r2SCAN+rVV10 shifted to the HSE06 gap predicts that BePo (space group P6₃mc, No. 186) has a calculated onset above band gap of 0.26 eV, an onset of direct absorption at 10 per μm of 3.56 eV, a direct absorption at 589 nm of 0.00 per μm and an efficiency of an ideal solar cell 0.5 μm thick by direct absorption of 9.2 %. r2SCAN shifted to the HSE06 gap + spin-orbit coupling predicts that BiK₂S₄Sb (space group P2/m, No. 10) has a calculated onset above band gap of 0.57 eV, an onset of direct absorption at 10 per μm of 2.61 eV, a direct absorption at 589 nm of 4.7 per μm and an efficiency of an ideal solar cell 0.5 μm thick by direct absorption of 16.6 %. r2SCAN shifted to the HSE06 gap predicts that BaGe₄In₂Ir₄ (space group I4̄2m, No. 121) has a calculated onset above band gap of 0.33 eV, an onset of direct absorption at 10 per μm of 1.23 eV, a direct absorption at 589 nm of 23 per μm and an efficiency of an ideal solar cell 0.5 μm thick by direct absorption of 14.7 %. r2SCAN+rVV10 shifted to the HSE06 gap predicts that FrFe2Se3 (space group Cmcm) has a calculated onset above band gap of 0.13 eV, an onset of direct absorption at 10 per μm of 2.39 eV, a direct absorption at 589 nm of 0.00 per μm and an efficiency of an ideal solar cell 0.5 μm thick by direct absorption of 15.4 %. r2SCAN+rVV10 shifted to the HSE06 gap predicts that CsI₆PuY (space group P312, No. 149) has a calculated onset above band gap of 0.03 eV, an onset of direct absorption at 10 per μm of 1.52 eV, a direct absorption at 589 nm of 3.6 per μm and an efficiency of an ideal solar cell 0.5 μm thick by direct absorption of 25.6 %. r2SCAN+U shifted to the HSE06 gap gives As₂CaCrO₇ (space group P2₁/c, No. 14) a calculated onset above band gap of 0.63 eV, an onset of direct absorption at 10 per μm of 6.35 eV, a direct absorption at 589 nm of 0.00 per μm and an efficiency of an ideal solar cell 0.5 μm thick by direct absorption of 2.4 %. r2SCAN shifted to the HSE06 gap gives CsKO₄Tc (space group P2₁/m, No. 11) a calculated onset above band gap of 0.05 eV, an onset of direct absorption at 10 per μm of 5.38 eV, a direct absorption at 589 nm of 0.00 per μm and an efficiency of an ideal solar cell 0.5 μm thick by direct absorption of 10.6 %. r2SCAN+rVV10 shifted to the HSE06 gap gives Rb₃Te₆U₂Y (space group C2/m, No. 12) a calculated onset above band gap of 0.02 eV, an onset of direct absorption at 10 per μm of 1.53 eV, a direct absorption at 589 nm of 4.5 per μm and an efficiency of an ideal solar cell 0.5 μm thick by direct absorption of 31.3 %. r2SCAN shifted to the HSE06 gap predicts that B₂CrO₆ (space group Ibam, No. 72) has a calculated onset above band gap of 0.00 eV, an onset of direct absorption at 10 per μm of 3.04 eV, a direct absorption at 589 nm of 0.00 per μm and an efficiency of an ideal solar cell 0.5 μm thick by direct absorption of 8.0 %. r2SCAN+U shifted to the HSE06 gap predicts that Mn₃O₁₂P₃Sr (space group Imma, No. 74) has a calculated onset above band gap of 0.00 eV, an onset of direct absorption at 10 per μm of 2.10 eV and an efficiency of an ideal solar cell 0.5 μm thick by direct absorption of 27.8 %. r2SCAN shifted to the HSE06 gap gives Na4Dy3PuS8 (space group R-3m) (remark: 4f levels left out) a calculated onset above band gap of 0.30 eV, an onset of direct absorption at 10 per μm of 4.13 eV, a direct absorption at 589 nm of 0.00 per μm and an efficiency of an ideal solar cell 0.5 μm thick by direct absorption of 9.7 %. r2SCAN shifted to the HSE06 gap gives F₃O₂Tc₂ (space group C2/c, No. 15) a calculated onset above band gap of 0.00 eV, an onset of direct absorption at 10 per μm of 1.21 eV, a direct absorption at 589 nm of 19 per μm and an efficiency of an ideal solar cell 0.5 μm thick by direct absorption of 33.4 %. r2SCAN+rVV10 shifted to the HSE06 gap predicts that MnNp₂S₆Tl₂ (space group C2/m, No. 12) has a calculated onset above band gap of 0.03 eV, an onset of direct absorption at 10 per μm of 3.36 eV, a direct absorption at 589 nm of 6.7 per μm and an efficiency of an ideal solar cell 0.5 μm thick by direct absorption of 21.7 %. r2SCAN+rVV10 shifted to the HSE06 gap predicts that I-AuBr has a calculated onset above band gap of 0.07 eV, an onset of direct absorption at 10 per μm of 3.50 eV, a direct absorption at 589 nm of 0.00 per μm and an efficiency of an ideal solar cell 0.5 μm thick by direct absorption of 11.2 %. r2SCAN+rVV10 shifted to the HSE06 gap gives As₂Ca₃P (space group P6̄2m, No. 189) a calculated onset above band gap of 1.38 eV, an onset of direct absorption at 10 per μm of 2.31 eV and an efficiency of an ideal solar cell 0.5 μm thick by direct absorption of 3.2 %. r2SCAN+U shifted to the HSE06 gap predicts that Cs2LiCrO4 (space group Cc) has a calculated onset above band gap of 0.02 eV, an onset of direct absorption at 10 per μm of 4.98 eV, a direct absorption at 589 nm of 0.00 per μm and an efficiency of an ideal solar cell 0.5 μm thick by direct absorption of 5.8 %. r2SCAN+rVV10 shifted to the HSE06 gap gives AsCaMgSbSr (space group Cmc2₁, No. 36) a calculated onset above band gap of 0.77 eV, an onset of direct absorption at 10 per μm of 2.61 eV, a direct absorption at 589 nm of 1.5 per μm and an efficiency of an ideal solar cell 0.5 μm thick by direct absorption of 15.0 %. r2SCAN shifted to the HSE06 gap gives AgF₆Ru (space group P3̄1c, No. 163) a calculated onset above band gap of 0.01 eV, an onset of direct absorption at 10 per μm of 2.10 eV, a direct absorption at 589 nm of 11 per μm and an efficiency of an ideal solar cell 0.5 μm thick by direct absorption of 17.9 %. r2SCAN+rVV10 shifted to the HSE06 gap gives C₄₀H₂₄F₄N₂O₈Rh₂ (space group P1̄, No. 2) a calculated onset above band gap of 0.00 eV, an onset of direct absorption at 10 per μm of 2.08 eV and an efficiency of an ideal solar cell 0.5 μm thick by direct absorption of 13.6 %. r2SCAN shifted to the HSE06 gap gives Ag4ZrS4 (space group I-42m) a calculated onset above band gap of 0.63 eV, an onset of direct absorption at 10 per μm of 3.58 eV, a direct absorption at 589 nm of 0.00 per μm and an efficiency of an ideal solar cell 0.5 μm thick by direct absorption of 4.5 %. r2SCAN shifted to the HSE06 gap gives MgS₄ScY (space group Imma, No. 74) a calculated onset above band gap of 0.46 eV, an onset of direct absorption at 10 per μm of 3.65 eV, a direct absorption at 589 nm of 0.00 per μm and an efficiency of an ideal solar cell 0.5 μm thick by direct absorption of 3.5 %. r2SCAN shifted to the HSE06 gap gives Ba₃CeN₈Re₂ (space group P3̄m1, No. 164) a calculated onset above band gap of 0.14 eV, an onset of direct absorption at 10 per μm of 2.54 eV, a direct absorption at 589 nm of 0.00 per μm and an efficiency of an ideal solar cell 0.5 μm thick by direct absorption of 12.7 %. r2SCAN+rVV10 shifted to the HSE06 gap predicts that Ag2CdSiSe3S (space group Cm) has a calculated onset above band gap of 0.20 eV, an onset of direct absorption at 10 per μm of 2.98 eV, a direct absorption at 589 nm of 2.8 per μm and an efficiency of an ideal solar cell 0.5 μm thick by direct absorption of 23.8 %. r2SCAN+rVV10 shifted to the HSE06 gap predicts that BiFrPo₂ (space group R3̄m, No. 166) has a calculated onset above band gap of 0.19 eV, an onset of direct absorption at 10 per μm of 1.48 eV, a direct absorption at 589 nm of 32 per μm and an efficiency of an ideal solar cell 0.5 μm thick by direct absorption of 23.3 %. r2SCAN+rVV10 shifted to the HSE06 gap gives C₁₈H₁₄BrNO (space group P2₁, No. 4) a calculated onset above band gap of 0.02 eV, an onset of direct absorption at 10 per μm of 2.49 eV, a direct absorption at 589 nm of 0.00 per μm and an efficiency of an ideal solar cell 0.5 μm thick by direct absorption of 12.7 %. r2SCAN shifted to the HSE06 gap predicts that O₆Sb₂Sn (space group P3̄1m, No. 162) has a calculated onset above band gap of 0.45 eV, an onset of direct absorption at 10 per μm of 3.59 eV, a direct absorption at 589 nm of 0.00 per μm and an efficiency of an ideal solar cell 0.5 μm thick by direct absorption of 6.6 %. r2SCAN+U shifted to the HSE06 gap predicts that NiRuF5 (space group C2/c) has a calculated onset above band gap of 0.83 eV, an onset of direct absorption at 10 per μm of 5.19 eV, a direct absorption at 589 nm of 0.00 per μm and an efficiency of an ideal solar cell 0.5 μm thick by direct absorption of 2.6 %. r2SCAN shifted to the HSE06 gap predicts that CuNd₃S₇Sn (space group P6₃, No. 173) (remark: 4f levels left out) has a calculated onset above band gap of 0.18 eV, an onset of direct absorption at 10 per μm of 3.25 eV, a direct absorption at 589 nm of 0.00 per μm and an efficiency of an ideal solar cell 0.5 μm thick by direct absorption of 5.3 %. r2SCAN+rVV10 shifted to the HSE06 gap predicts that AsCrS₃ (space group Pnma, No. 62) has a calculated onset above band gap of 0.21 eV, an onset of direct absorption at 10 per μm of 2.55 eV, a direct absorption at 589 nm of 3.2 per μm and an efficiency of an ideal solar cell 0.5 μm thick by direct absorption of 22.4 %. r2SCAN shifted to the HSE06 gap predicts that AgInGeO4 (space group I-4) has a calculated onset above band gap of 0.38 eV, an onset of direct absorption at 10 per μm of 4.34 eV, a direct absorption at 589 nm of 0.00 per μm and an efficiency of an ideal solar cell 0.5 μm thick by direct absorption of 7.8 %. r2SCAN+rVV10 shifted to the HSE06 gap predicts that α-La₂S₃ has a calculated onset above band gap of 0.69 eV, an onset of direct absorption at 10 per μm of 3.10 eV, a direct absorption at 589 nm of 0.45 per μm and an efficiency of an ideal solar cell 0.5 μm thick by direct absorption of 13.9 %. r2SCAN+rVV10 shifted to the HSE06 gap predicts that Cl₈MgNa₂Pu (space group P2/m, No. 10) has a calculated onset above band gap of 0.18 eV, an onset of direct absorption at 10 per μm of 5.04 eV, a direct absorption at 589 nm of 0.36 per μm and an efficiency of an ideal solar cell 0.5 μm thick by direct absorption of 17.0 %.